Simulation summary

r2SCAN predicts that SrLiP (space group No. 187) has a unit cell volume (Z = 1) of 67.49 Å³.
LDA gives LiMgH3 (space group R3c) a unit cell volume (hexagonal axes) of 265.9 Å³ and a number of atoms in the cell of 30.
r2SCAN gives Ga4Co2Li3 (space group No. 164) a unit cell volume of 113.9 Å³ and a number of formula units Z of 1.
r2SCAN+rVV10 predicts that NbNaS3 (space group No. 161) has a unit cell volume (hexagonal axes, 30 atoms) of 642.9 Å³.
r2SCAN gives V3SiC (space group No. 63) a unit cell volume of 229.0 Å³, a number of formula units Z of 4 and a volume per atom of 11.45 Å³.
r2SCAN predicts that Sn2CaSrO6 (space group No. 44) has a unit cell volume (20 atoms) of 259.5 Å³.
MACE-MPA-0 (machine-learned potential) predicts that Sc4CN (space group No. 12) has a unit cell volume of 200.4 Å³ and a number of atoms in the cell of 12.
rVV10 gives C28H14O6 (space group No. 14) (remark: doubtful: the cell isn't fully relaxed) a unit cell volume (96 atoms) of 933.8 Å³.
PET-MAD-S 1.6 (machine-learned potential) gives LaPdSb (space group P63/mmc) a unit cell volume (12 atoms) of 307.0 Å³.
PBEsol predicts that NaAsS2 (space group No. 14) has a unit cell volume of 363.8 Å³ and a number of atoms in the cell of 16.
PET-OMat-S (machine-learned potential) predicts that CdMnZnTe3 (space group Imm2) has a unit cell volume of 389.7 Å³ and a number of atoms in the cell of 12.
r2SCAN predicts that W3Mo2 (space group Fmmm) has a unit cell volume (20 atoms) of 317.3 Å³.